DFT results

N2 O1 Sr1 W1 (space group No. 144) by rev-vdW-DF2 -> net magnetization 0.00 μB/atom